Simulation summary

Calculations on AgCNSe [Pnnm] with r2SCAN yield a unit-cell volume (Z = 4) of 357.0 Å³.

With r2SCAN+rVV10, we obtain for ZnAl₂GeN₄ [Cmc2₁] a cell volume V of 345.6 Å³ and a number of formula units Z of 4.

Calculations on ScInS₃ [Cmc2₁] with r2SCAN+D3(BJ)-ATM+SOC yield a volume of the conventional unit cell of 467.7 Å³ and a number of atoms in the cell of 20.

With vdW-DF-C09, we obtain for YAl₃N₄ [Cm] a cell volume of 197.2 Å³ and a number of atoms in the cell of 16.